Calculated properties

Ba$_2$GeTe$_4$ (Ama2)
functional: r2SCAN+rVV10
nearest neighbours (Ge–Te): 2.60 Å
nearest neighbours (Ba–Te): 3.37 Å

Mg$_2$Ge$_{0.114}$Si$_{0.886}$ (Fm-3m), statistically disordered mixed crystal
functional: r2SCAN
mean nearest neighbour distances (Mg–Ge): 2.75 Å
mean nearest neighbour distances (Mg–Si): 2.75 Å

NaCaB$_5$O$_6$(OH)$_6$·5H$_2$O (P-1)
functional: r2SCANh
isotropic shear modulus: 18.8 GPa
isotropic Young's modulus: 48.5 GPa
isotropic Poisson's ratio: 0.293
elastic constant C11: 82.1 GPa
elastic constant C12: 18.6 GPa
elastic constant C13: 20.1 GPa

Cs2TlF5 (C2/m)
functional: r2SCAN
mean electron mass: 0.86 m_e

In$_5$P$_3$Te$_3$ (P222$_1$)
functional: r2SCAN+rVV10
net moment: 0.00 μB/atom

YSc$_2$Al$_3$N$_6$ (P2/m)
functional: PET-MAD-S 1.6 (machine-learned potential)
volume: 10.9 Å³/atom

delafossite CuTaN$_2$, n-type conduction
functional: r2SCAN + spin-orbit coupling
remark: The undoped crystal's own electrons and holes change the coefficient by 10 μV/K or more up to 10¹⁸ per cm³ at 600 K and up to 10¹⁹ at 900 K, and the second set's often at heavier doping and lower temperature too. Those values hang on the gap, and on giving electrons and holes the same relaxation time. r2SCAN usually makes a gap too narrow. HSE06 gives these bands a gap of 1.45 eV
Seebeck coefficient at 300 K (doping 1e+18 per cm³): -570 μV/K
Seebeck coefficient at 300 K (doping 1e+19 per cm³): -375 μV/K
Seebeck coefficient at 300 K (doping 1e+20 per cm³): -196 μV/K
Seebeck coefficient at 300 K (doping 1e+21 per cm³): -55 μV/K

rutile SnO$_2$, Cu diffusing interstitially, doubly positive, unpaired electrons: 1
functional: RPA+ on r2SCAN's orbitals
remark: this method missed its lab check
migration barrier (along [0 0 1]): 0.26 eV

Ag$_3$In$_2$Ga$_5$ (C2/c)
functional: r2SCAN
resistivity times mean free path along worst axis: 23.1 ×10⁻¹⁶ Ω m²

PbAl$_2$O$_4$ (Ama2), at T = 300 K
functional: r2SCAN
lattice thermal conductivity (a): 2.1 W/(m K)
lattice thermal conductivity (b): 2.8 W/(m K)
lattice thermal conductivity (c): 2.1 W/(m K)

LaMnSbO$_6$ (P312), -3% biaxial (10-10) strain at constant perpendicular cell length
functional: PBEsol
largest spin moment on one atom: 2.464 μB
energy relative to the unstrained cell: 25.12 meV/atom
mean in-plane stress, positive in tension: -10.88 GPa

Yb$_2$HfTa$_2$C$_5$ (R-3m)
functional: r2SCAN
density: 12.42 g/cm³
energy above competing phases: 107 meV/atom
cohesive energy: 6.99 eV/atom
states at Fermi level: 0.64 per eV per atom

Zr4MoIn3 (P4/mmm), neutral In vacancy (12-fold site), 32-atom cell
functional: r2SCAN
mean outward shift of the defect site's first shell of neighbours: -0.046 Å
largest shift of a host atom: 0.130 Å

MoCo$_2$NiAl$_2$ (I4mm)
functional: SevenNet-l3i5 (machine-learned potential)
shear modulus (Hill average): 69.64 GPa
Young's modulus (Hill average): 187.1 GPa
highest zone-centre vibration of the computed cell: 392.2 cm⁻¹
energy of mixing from MoNi3Al2 and MoCo3Al2 in the P4/mmm structure: -5.154 meV/atom
Poisson's ratio (Hill average): 0.343
longitudinal speed of sound in a polycrystal: 6.319 km/s

Ca3V2O8 (C2/m)
functional: HSE06+BSE
binding energy of the lowest direct exciton: 1.776 eV
energy of the lowest bright exciton: 3.902 eV
refractive index at 589 nm with excitons: 2.048
experimental value: Ca3V2O8 (R3c): refractive index = 1.89 (single crystal)

Ca$_3$C$_3$Te (P-6m2)
functional: r2SCAN
electron mass (in the ab plane): 2.1 m_e
electron mass (along c): 0.57 m_e